Task: estimate the r2SCAN result for Zr2CoIr3Si4 (P-4m2).
Answer: E above hull 54 meV atom⁻¹, cohesive energy of the solid 6.52 eV atom⁻¹, Fermi-level density of states 0.44 per eV per atom, band value of the electronic specific heat coefficient 10.4 mJ/(mol K²), crystallographic density D_x 10.14 g/cm³ and E_form (SOC) -0.907 eV atom⁻¹

Q: What does r2SCAN give for Ni2Rh4GaAl (P4/mmm)?
A: The E above hull is 10 meV atom⁻¹, the cohesive energy of the solid is 5.18 eV atom⁻¹, the Fermi-level density of states is 0.84 per eV per atom, the band value of the electronic specific heat coefficient is 15.92 mJ/(mol K²) and the crystallographic density D_x is 10.05 g/cm³.

Q: What does r2SCAN give for Al2Cu2Pd2TiZr (P-4m2, #115)?
A: The E above hull is 13 meV atom⁻¹, the cohesive energy of the solid is 4.78 eV atom⁻¹, the Fermi-level density of states is 0.43 per eV per atom, the band value of the electronic specific heat coefficient is 8.08 mJ/(mol K²) and the crystallographic density D_x is 7.36 g/cm³.

Task: estimate the r2SCAN result for Ag6BaZn6 (Immm, #71).
Answer: E above hull 46 meV atom⁻¹, cohesive energy of the solid 2.27 eV atom⁻¹, Fermi-level density of states 0.34 per eV per atom, band value of the electronic specific heat coefficient 10.4 mJ/(mol K²) and crystallographic density D_x 8.38 g/cm³

Task: estimate the r2SCAN result for As2LaNi2Zr (P-3m1, #164).
Answer: E above hull 50 meV atom⁻¹, cohesive energy of the solid 5.17 eV atom⁻¹, Fermi-level density of states 0.66 per eV per atom, band value of the electronic specific heat coefficient 9.30 mJ/(mol K²) and crystallographic density D_x 7.55 g/cm³

Q: What does r2SCAN+rVV10 give for SeSnY2 (R-3m, #166)?
A: The E above hull is 35 meV atom⁻¹, the cohesive energy of the solid is 5.18 eV atom⁻¹, the Fermi-level density of states is 0.24 per eV per atom, the band value of the electronic specific heat coefficient is 2.28 mJ/(mol K²), the crystallographic density D_x is 5.78 g/cm³ and the E_form (SOC) is -1.473 eV atom⁻¹.

As measured, Ni3P (I-4) has a Sommerfeld coefficient of 5.76 mJ/(mol K²) (single crystal) and a density of 7.66 g/cm³ (X-ray).
Task: estimate the r2SCAN result for tetragonal trinickel phosphide (Ni3P).
Answer: E above hull 0.0 meV atom⁻¹, cohesive energy of the solid 4.77 eV atom⁻¹, Fermi-level density of states 0.54 per eV per atom, band value of the electronic specific heat coefficient 5.04 mJ/(mol K²) and crystallographic density D_x 8.08 g/cm³

Q: What does r2SCAN give for O12Rb2Sb3U (R-3m, #166)?
A: The E above hull is 50 meV atom⁻¹, the cohesive energy of the solid is 4.68 eV atom⁻¹, the Fermi-level density of states is 0.36 per eV per atom, the band value of the electronic specific heat coefficient is 15.5 mJ/(mol K²), the crystallographic density D_x is 5.51 g/cm³ and the E_form (SOC) is -1.986 eV atom⁻¹.

Task: estimate the r2SCAN result for AlAu6Sr (P4/mmm, #123).
Answer: E above hull 57 meV atom⁻¹, cohesive energy of the solid 3.66 eV atom⁻¹, Fermi-level density of states 0.42 per eV per atom, band value of the electronic specific heat coefficient 7.92 mJ/(mol K²), crystallographic density D_x 12.86 g/cm³ and E_form (SOC) -0.419 eV atom⁻¹

Task: estimate the r2SCAN result for Mn4SnS8 (R-3m).
Answer: E above hull 66 meV atom⁻¹, cohesive energy of the solid 3.82 eV atom⁻¹, Fermi-level density of states 0.45 per eV per atom, band value of the electronic specific heat coefficient 13.8 mJ/(mol K²), crystallographic density D_x 3.69 g/cm³ and E_form (SOC) -0.752 eV atom⁻¹

Task: estimate the r2SCAN result for WPdPt2 (P4/mmm).
Answer: E above hull 24 meV atom⁻¹, cohesive energy of the solid 6.11 eV atom⁻¹, Fermi-level density of states 0.79 per eV per atom, band value of the electronic specific heat coefficient 7.44 mJ/(mol K²), crystallographic density D_x 18.56 g/cm³ and E_form (SOC) -0.236 eV atom⁻¹

Task: estimate the r2SCAN result for Ba2GaIn2 (C2/m, #12).
Answer: E above hull 50 meV atom⁻¹, cohesive energy of the solid 2.89 eV atom⁻¹, Fermi-level density of states 0.54 per eV per atom, band value of the electronic specific heat coefficient 6.35 mJ/(mol K²) and crystallographic density D_x 5.31 g/cm³